We ran r2SCAN on Ba4CuZn (P4/mmm) and found that its unit cell volume (Z = 1) is 253.5 Å³.

When V2O5 (vanadium(V) oxide) (C2) is calculated with r²SCAN+rVV10, the volume of the conventional unit cell is 802.9 Å³ and the number of atoms in the cell is 70.

When TaN (tantalum mononitride) (P63/mmc) is calculated with PBEsol, the volume of the conventional unit cell is 85.20 Å³ and the number of atoms in the cell is 8.

We ran LDA on InAlTe3 (P21/m) and found that its volume of the conventional unit cell is 328.2 Å³ and its number of formula units Z is 2.